Task: estimate the r²SCAN+U+rVV10 result for monoclinic CeMn2I8 (cerium manganese iodide) (C2/m).
Answer: maximum integrated spin magnetization within an atomic sphere 4.49 μ_B